BiTaSe4 (Cm); PET-OMat-S (machine-learned potential); cell volume: 357.5 Å³; number of atoms in the cell: 12
hexagonal CrSi2; SevenNet-l3i5 (machine-learned potential); unit cell volume: 107.0 Å³; number of formula units Z: 3; volume per atom: 11.89 Å³
Rb2SiH5F (I4mm); GGA-PBEsol; cell volume V: 266.0 Å³; number of atoms in the cell: 18
tetragonal Ca2PbSnTe4 (I-4m2); HSE; cell volume (Z = 2): 530.2 Å³
tetragonal MnCo5 (P4/mmm); MEAM (force field); volume of the conventional unit cell (Z = 1): 67.08 Å³
Zr2NC (R-3m); SevenNet-0 (machine-learned potential); volume of the conventional unit cell (hexagonal axes, Z = 3): 152.9 Å³
cubic MgAg2Cd (Fm-3m); RPBE; volume of the unit cell: 314.4 Å³; number of formula units Z: 4
ZnPd2Si2 (C2/m); HSE; conventional cell volume (10 atoms): 160.0 Å³
anti-K2NiF4-type Sr4Sb2O; r²SCAN+rVV10; volume of the conventional unit cell: 423.8 Å³; number of atoms in the cell: 14
cubic Ba2SbI (Fm-3m); r²SCAN; cell volume V (Z = 4): 626.6 Å³; volume per atom: 39.16 Å³
monoclinic SrCrCoPdP3 (C2/m); r²SCAN; unit-cell volume (Z = 4): 488.0 Å³
trigonal CSi3 (P3m1); GGA-PBEsol; unit-cell volume (4 atoms): 58.25 Å³
monoclinic Bi2MgMnO6 (C2/c); r²SCAN+U; unit cell volume (Z = 4): 474.4 Å³; volume per atom: 11.86 Å³
rhombohedral Zr3Si3N8 (R-3m); PET-OMat-S (machine-learned potential); cell volume V (hexagonal axes, 42 atoms): 466.8 Å³; volume per atom: 11.11 Å³
orthorhombic MnV5O6 (Pmmm); r²SCAN+U; unit cell volume: 123.0 Å³; number of atoms in the cell: 12
cubic RhAsSe (P213); PET-OMAD-S+D3(BJ) (machine-learned potential); unit-cell volume: 201.1 Å³; number of atoms in the cell: 12
tetragonal Zr2N2O (I4/mmm); TM; cell volume V: 178.0 Å³; number of atoms in the cell: 10
Mg3HgSe4 (P-43m); LDA; volume of the unit cell: 207.3 Å³; number of atoms in the cell: 8
rhombohedral Y2TiNi3 (R-3m); r²SCAN; unit cell volume (hexagonal axes): 299.7 Å³; number of formula units Z: 3; volume per atom: 16.65 Å³
orthorhombic SnSTe (I212121); r²SCAN+D3(BJ)+SOC; conventional cell volume: 402.9 Å³; number of formula units Z: 4
tetragonal TiCo2Pt (P4/mmm); EAM (force field) (remark: doubtful: it relaxed to a cell whose proportions differ from the given one's by over 8%); cell volume V: 53.50 Å³; number of atoms in the cell: 4
FePt2Ni8 (C2/m); EAM (force field); unit cell volume: 249.3 Å³; number of atoms in the cell: 22
monoclinic Fe3Ni4 (C2/m); EAM (force field); cell volume: 149.2 Å³; number of formula units Z: 2; volume per atom: 10.65 Å³
half-Heusler NbCoSb (F-43m); r²SCAN+rVV10; cell volume V (Z = 4): 208.6 Å³; volume per atom: 17.38 Å³